DFT results

compound  symmetry  functional  result
Ba3Ti3H2O6  Cmcm  DFT (r2SCAN)  cell volume V 814.8 Å³; number of formula units Z 4; volume per atom 14.55 Å³
Cd2Zn2SSe2Te  #38  DFT-LDA  cell volume (16 atoms) 401.6 Å³; volume per atom 25.10 Å³
PtNi3N  #221  DFT (PBEsol)  unit cell volume (Z = 1) 52.60 Å³
Pd2YLa  #38  r²SCAN+SOC  unit cell volume (8 atoms) 191.5 Å³; volume per atom 23.94 Å³
MoTi4Ba5O15  #65  r²SCAN+U  unit cell volume 646.5 Å³; number of formula units Z 2
ZnCoFeSi  #216  BLYP  unit cell volume (16 atoms) 204.8 Å³
Fe4SrBaO8  #36  DFT (r2SCAN)  cell volume V 819.8 Å³; number of formula units Z 4
Ti2Bi2Po2S3  #187  DFT-LDA  unit cell volume (9 atoms) 207.3 Å³
Mn2HfP2  #139  DFT (PBEsol)  unit cell volume (Z = 2) 127.2 Å³; volume per atom 12.72 Å³
ordered InAs0.5Sb0.5  #115  DFT (r2SCAN)  cell volume (4 atoms) 101.0 Å³
AlSb  F-43m  MACE-MPA-0 (machine-learned potential)  cell volume V (8 atoms) 239.3 Å³; volume per atom 29.91 Å³
CrSrO4  #180  DFT (r2SCAN)  cell volume V (18 atoms) 330.7 Å³
CoBaSi2  #59  DFT (r2SCAN)  unit cell volume 161.8 Å³; number of formula units Z 2
Cu3Nb  #139  DFT (r2SCAN)  volume of the conventional unit cell (Z = 2) 105.1 Å³; volume per atom 13.13 Å³
Hg5SSe4  #160  SCAN  unit-cell volume (hexagonal axes) 852.6 Å³; number of formula units Z 3; volume per atom 28.42 Å³
SnHf3O8  #215  DFT (r2SCAN)  unit cell volume (Z = 1) 132.6 Å³; volume per atom 11.05 Å³
SrLi2GeS4  #121  DFT-LDA  volume of the conventional unit cell 315.2 Å³; number of formula units Z 2; volume per atom 19.70 Å³
MoWS3Se  #156  rev-vdW-DF2  volume of the unit cell 111.6 Å³; number of formula units Z 1
GaZn4HgOs2  #166  PET-OMAD-S (machine-learned potential)  unit cell volume (hexagonal axes, 24 atoms) 345.2 Å³
InRuZrMg  #216  DFT (PBEsol)  conventional cell volume 289.1 Å³; number of atoms in the cell 16
Ba2Pt6AlAs  R-3m  DFT (r2SCAN)  unit-cell volume (hexagonal axes, 30 atoms) 655.5 Å³
rock-salt TiN  -  DFT (PBEsol)  unit-cell volume 74.31 Å³; number of atoms in the cell 8
V4HfC4P  #139  MACE-MPA-0 (machine-learned potential)  cell volume V 217.2 Å³; number of formula units Z 2
Cu2CaSi  #62  DFT (r2SCAN)  unit cell volume 265.1 Å³; number of formula units Z 4
Ta3BiS6  #193  DFT (r2SCAN)  conventional cell volume (20 atoms) 416.6 Å³; volume per atom 20.83 Å³
CoRb2Te3O12  #2  r²SCAN+U  unit cell volume 581.4 Å³; number of formula units Z 2; volume per atom 16.15 Å³
SnLaLiP2  #47  SevenNet-0 (machine-learned potential)  unit-cell volume (5 atoms) 109.0 Å³
Cu3As  #221  DFT (r2SCAN)  volume of the conventional unit cell (Z = 1) 50.92 Å³
Al2In3P5  #44  DFT (PBE)  unit cell volume 480.0 Å³; number of formula units Z 2
InRhHf4  #123  rev-vdW-DF2  cell volume (Z = 1) 122.8 Å³
CsCl-type InSe  #221  MS0  cell volume V (2 atoms) 46.19 Å³; volume per atom 23.09 Å³
Al2GaP3  #119  GFN1-xTB (tight binding)  conventional cell volume 261.2 Å³; number of formula units Z 2